DFT results

formula	space group	method	result
monoclinic AsPSb2Zn2	Cc	PBEsol	conventional cell volume 598.8 Å³; number of formula units Z 4
orthorhombic molybdenum tungsten germanide (MoWGe4)	Cmmm	PET-MAD-S 1.6 (machine-learned potential)	conventional cell volume 180.3 Å³; number of formula units Z 2
Zr3PtPdNiAl3	P-62c	PBEsol	conventional cell volume (Z = 2) 302.2 Å³; volume per atom 16.79 Å³
Cd3ZnSSe3	P3m1	HSE06	conventional cell volume 213.4 Å³; number of atoms in the cell 8